Sc$_6$Ni$_2$Pt (#71) was studied in DFT-r2SCAN, where its mean Bader charge (Sc) equals 1.17 e, its mean Bader charge (Ni) equals -1.96 e and its mean Bader charge (Pt) equals -3.13 e.
ordered PbBr$_{0.5}$Cl$_{1.5}$ (#156) was studied in r2SCAN+rVV10, where its electron density of states mass equals 0.80 m_e, its effective density of conduction states at 300 K equals 1.8e+19 per cm³, its distance to the next conduction band equals 0.07 eV, its hole mass equals 2.6 m_e, its hole density of states mass equals 6.0 m_e and its effective density of valence states at 300 K equals 3.6e+20 per cm³.
When Ga2O (phase not stated) is measured, the density is 4.77 g/cm³. Within DFT-r2SCAN, Ga2O (P-1) is found to have a density of 5.21 g/cm³, an energy above competing phases of 70 meV/atom, a cohesive energy of 3.95 eV/atom and a states at Fermi level of 0.07 per eV per atom.
amorphous B$_{14}$Co$_{20}$Fe$_{60}$Zr$_6$ was studied in DFT-r2SCAN (remark: a learned potential made the glass), where its density equals 7.60 g/cm³.
Within r2SCAN+U, Mg$_2$NbVO$_6$ (#146) is found to have a distance to the next valence band of its spin of 0.06 eV.
an orthorhombic Ga(100)/rhombohedral Al$_4$C$_3$(0001) stack was studied in r2SCAN+rVV10, where its shortest distance across equals 2.23 Å and its interface dipole equals 0.724 eV.
Within r2SCAN with HSE06 band edges, a silver interstitial defect in ZnInGaO$_4$ (indium gallium zinc oxide) (#160) (at the allowed chemical potentials that minimize its formation energy) is found to have a formation energy with Fermi level in mid gap of 2.83 eV.
Within DFT-HSE06, ScAl$_2$B$_{28}$ (#1) is found to have a theoretical band gap of 0.65 eV.
Within r2SCAN shifted to the HSE06 gap, ZnGaON (Pmc21) is found to have a refractive index at 589 nm (along a) of 2.31, a refractive index at 589 nm (along b) of 2.24 and a refractive index at 589 nm (along c) of 2.25.
CaCeCuSe$_3$ (#63) was studied in r2SCAN+rVV10 shifted to the HSE06 gap, where its theoretical onset above band gap equals 1.43 eV, its onset of direct absorption at 10 per μm equals 3.76 eV, its direct absorption at 589 nm equals 0.00 per μm and its efficiency of an ideal solar cell 0.5 μm thick by direct absorption equals 5.3 %.
Within r2SCAN+rVV10, FeTaTe4 (Pmn21) is found to have an exfoliation energy of 23.8 meV/Å², an exfoliation energy of 91 meV/atom, a layer states at Fermi level of 0.21 per eV per atom, a layer band overlap of 0.32 eV and a layer work function of 4.69 eV.
BeZnSn2As4 (I-4) was studied in r2SCAN + spin-orbit coupling (remark: The undoped crystal's own electrons and holes change the coefficient by 10 μV/K or more up to 10¹⁸ per cm³ at 900 K, and the second set's often at heavier doping and lower temperature too. Those values hang on the gap, and on giving electrons and holes the same relaxation time. r2SCAN usually makes a gap too narrow. HSE06 gives these bands a gap of 1.09 eV), where its undoped conductivity over relaxation time (600 K) equals 0.0031 ×10¹⁸ per Ω m s and its undoped conductivity over relaxation time (900 K) equals 0.070 ×10¹⁸ per Ω m s.
Sr$_3$Zn$_3$Sb$_4$ (#220) was studied in DFT-HSE06, where its theoretical least direct gap equals 0.91 eV.
LuTaN$_2$ (#194) was studied in DFT-HSE06 (remark: doubtful), where its theoretical band gap equals 0.25 eV.
A hydrogen interstitial defect in ordered Hg$_{0.5}$Zn$_{0.5}$S (#8) (at the allowed chemical potentials that minimize its formation energy) was studied in r2SCAN with HSE06 band edges, where its formation energy with Fermi level in mid gap equals 0.94 eV.
BiCuSCl$_2$ (#63) was studied in HSE06 + spin-orbit coupling, where its undoped Seebeck coefficient (a, 600 K) equals -942 μV/K, its undoped Seebeck coefficient (a, 900 K) equals -669 μV/K, its undoped Seebeck coefficient (b, 600 K) equals 501 μV/K, its undoped Seebeck coefficient (b, 900 K) equals 289 μV/K and its undoped Seebeck coefficient (c, 900 K) equals 254 μV/K.